Simulation summary

LaAgAl$_{4}$ (No. 12) by DFT-r2SCAN => reflectance at 450 nm 61 %, reflectance at 550 nm 65 %, reflectance at 633 nm 66 %, reflectance at 650 nm 66 %
(001)-oriented Fe$_{2}$MnGa surface (No. 139), top layer MnGa, then 2 Fe and, on the other side, top layer 2 Fe, then MnGa by DFT-r2SCAN => average surface energy 1.98 J/m2, tensile surface stress averaged over both faces and all in-plane directions 1.5 N/m
BaAg2GeSe3S (P1) by r2SCAN+rVV10 and r2SCAN => largest thickness-shear coupling k² 1.2 %, maximum e$_{31}$,f of a clamped film 0.22 C/m², max. energy harvesting FoM 0.41 GPa
Li$_{2}$YbGeOS$_{3}$ (No. 8) by DFT-r2SCAN => electron effective mass m$_{n}$* (density of states) 0.85 m₀, effective DOS N$_{c}$ (T = 300 K) 2e+19 cm⁻³, energy difference between the first and second conduction bands 1.19 eV, energy offset between the first and second valence bands 0.00 eV
Si, Mn migration by the interstitial mechanism, diamond-cubic, charge +1, unpaired electrons: 4 by DFT-HSE06 => migration energy barrier for 3D percolation 0.62 eV
NaYTe$_{4}$O$_{10}$ (No. 133) by HSE06, corrected for spin-orbit coupling => heat of formation -1.6 eV/atom
melt-quenched amorphous O$_{66.67}$Hf$_{33.33}$, Sn incorporated on the Hf site (SnHf), avg. over sites by DFT-HSE06 (remark: this method missed its lab check; a learned potential made the glass) => ε$_{vert}$(-1→0) − E$_{VBM}$ 2.46 eV, energy separation from the vertical -1 → 0 level up to the conduction band edge 3.16 eV, ε$_{vert}$(-1→-2) − E$_{VBM}$ 4.74 eV, energy separation from the vertical -1 → -2 level up to the conduction band edge 0.88 eV, ε$_{vert}$(-2→-1) − E$_{VBM}$ 1.53 eV, energy separation from the vertical -2 → -1 level up to the conduction band edge 4.09 eV
C$_{20}$H$_{16}$Cl$_{2}$N$_{2}$O$_{4}$Zn$_{2}$ (No. 2) by r2SCAN+rVV10 => stiffness matrix element C$_{11}$ 28.0 GPa, stiffness matrix element C$_{12}$ 28.9 GPa, stiffness matrix element C$_{13}$ 12.7 GPa, stiffness matrix element C$_{22}$ 64.7 GPa, stiffness matrix element C$_{23}$ 24.8 GPa, stiffness matrix element C$_{33}$ 22.5 GPa
Sr4LaTi5O15 (C2/m), (111) surface by r2SCAN+rVV10 => surface energy σ 1.5 J/m2
Y$_{3}$CoNi$_{8}$ (No. 166) by DFT-r2SCAN => electric field gradient V$_{zz}$ at Co 0.22 ×10²¹ V/m², EFG asymmetry parameter η at the Co site 0.00, magnitude of the Co quadrupole coupling constant 2.23 MHz, max. NQR freq. (Co) 0.477 MHz
chalcopyrite CuGaSe2 (I-42d), Ir substituting for Ga, 1 in 8 by DFT-HSE06 => calculated widest DOS gap near the Fermi level E$_{F}$ 0.541 eV, calculated HOMO-LUMO gap 0.000 eV [observed: undoped CuGaSe2 (chalcopyrite, I-42d): band gap 1.66 eV]
CaScS$_{2}$F (No. 129) by DFT-r2SCAN => single-axis rms displacement u$_{rms}$ (Ca, 0 K) 0.049 Å, single-axis rms displacement u$_{rms}$ (Sc, 0 K) 0.048 Å, single-axis rms displacement u$_{rms}$ (S, 0 K) 0.053 Å, single-axis rms displacement u$_{rms}$ (F, 0 K) 0.059 Å